DFT results

* K6MgS4 (P63mc, no. 186): r2SCAN + SOC r2SCAN gap with the coupling 2.84 eV